Simulation summary

At the r2SCAN+rVV10 level, C14H14IN3O2 (No. 2) shows a mean electron mass of 3.10 m_e.